## H2 P1 Rb2 (space group Cm)
r²SCAN results
unit cell volume: 535.6 Å³
number of atoms in the cell: 20

## Ba2 Bi1 O6 Ta1 (space group C2/m)
HSE results
unit cell volume (Z = 2): 313.6 Å³

## Y6Pd7 (space group R-3)
r²SCAN results
unit cell volume (hexagonal axes, Z = 3): 846.3 Å³
volume per atom: 21.70 Å³

## Co1 Rb2 S2 (space group Ibam)
GGA-PBE results
unit cell volume (20 atoms): 572.2 Å³

## N6 O4 Si7 (space group Cmc2$_{1}$)
r²SCAN results
unit cell volume: 839.8 Å³
number of formula units Z: 4

## Ge1 Pt2 Sn2 Te2 (space group F-43m)
r²SCAN+rVV10 results
unit cell volume (Z = 8): 1472 Å³

## RbCu2VS4 (space group Ama2)
GGA-PBE results
unit cell volume: 765.8 Å³
number of atoms in the cell: 32

## PdGeS (space group Pca21)
r²SCAN results
unit cell volume: 207.1 Å³
number of atoms in the cell: 12

## Cu1 Mn1 O4 Zn1 (space group Imma)
r²SCAN results
unit cell volume: 286.4 Å³
number of formula units Z: 4
volume per atom: 10.23 Å³

## Au2PtIn (space group I4/mmm)
SG4 results
unit cell volume: 137.2 Å³
number of formula units Z: 2
volume per atom: 17.14 Å³

## Ag (space group Cmcm)
GGA-PBE results
unit cell volume (4 atoms): 71.42 Å³
volume per atom: 17.86 Å³

## Al4 Ni1 Pt2 Ru1 (space group Cmmm)
r²SCAN results
unit cell volume (16 atoms): 214.3 Å³

## Cd2 Y1 (space group P6/mmm)
r²SCAN-L results
unit cell volume: 73.44 Å³
number of formula units Z: 1

## Al3 Co8 Cu1 Ta4 (space group Pm-3m)
r²SCAN results
unit cell volume (Z = 1): 206.4 Å³

## Mg1 O4 Zn3 (space group I4/mmm)
HSE results
unit cell volume: 154.4 Å³
number of formula units Z: 2

## O2 Sn1 Zn1 (space group Imma)
PET-OMat-S (machine-learned potential) results
unit cell volume: 301.0 Å³
number of formula units Z: 4

## Ru1 Ta2 (space group I4/mmm)
PET-MAD-S 1.6 (machine-learned potential) results
unit cell volume (6 atoms): 98.92 Å³

## SrMgO2 (space group Cmcm)
GGA-PBEsol results
unit cell volume (Z = 4): 220.6 Å³

## Y4BiAsO4 (space group C2/m)
GGA-PBEsol results
unit cell volume: 373.1 Å³
number of atoms in the cell: 20

## Ba1 P2 Rh2 (space group I4/mmm)
MS2 results
unit cell volume (10 atoms): 195.2 Å³

## Al32 Co15 Zr12 (space group P4/mmm)
r²SCAN results
unit cell volume: 870.8 Å³
number of atoms in the cell: 59

## NbRhSn half-Heusler
PET-OMAD-S (machine-learned potential) results
unit cell volume (12 atoms): 229.7 Å³

## Ca1 Sc2 Sn2 (space group P4mm)
PET-MAD-S 1.6 (machine-learned potential) results
unit cell volume: 181.4 Å³
number of formula units Z: 1

## CuAu-ordered Ga$_{2}$PAs
PET-OMAD-S (machine-learned potential) results
unit cell volume (4 atoms): 85.47 Å³

## C3 Si2 Ti5 (space group R-3m)
r²SCAN results
unit cell volume (hexagonal axes, 30 atoms): 370.5 Å³

## Zn3(PO4)2 (space group Fdd2)
r²SCAN results
unit cell volume (Z = 8): 1308 Å³
volume per atom: 12.58 Å³

## GeSi2C2Sn (space group Imm2)
GGA-PBEsol results
unit cell volume: 179.4 Å³
number of atoms in the cell: 12

## Cl2 Ge1 H2 (space group C2/m)
r²SCAN+rVV10 results
unit cell volume: 212.2 Å³
number of atoms in the cell: 10

## Ni1 Pt1 Rh6 (space group Cmmm)
GGA-PBEsol results
remark: doubtful: it relaxed to a cell whose proportions differ from the given one's by over 8%
unit cell volume: 214.0 Å³
number of atoms in the cell: 16
volume per atom: 13.38 Å³

## Cu1 O6 Sb1 Ti2 (space group Amm2)
r²SCAN+rVV10 results
unit cell volume: 229.6 Å³
number of atoms in the cell: 20

## Al4 C1 O4 (space group P2$_{1}$)
r²SCAN results
unit cell volume: 213.3 Å³
number of atoms in the cell: 18
volume per atom: 11.85 Å³

## La2IrZnC (space group P4/mmm)
r²SCAN results
unit cell volume (5 atoms): 111.6 Å³